DFT results

inverse spinel NiFe2O4 (space group P4122) by r²SCAN+U => energy above hull 0.0 meV/atom, density 5.34 g/cm³ [experimental value: NiFe2O4 (spinel, Fd-3m): density 5.38 g/cm³ (298 K)]
orthorhombic HfMoCr (space group Imma) by r²SCAN => shear modulus 61.6 GPa, Young's modulus 163 GPa, Poisson ratio 0.32, density 10.8 g/cm³, hydrostatic bulk modulus 150 GPa, universal anisotropy index 0.18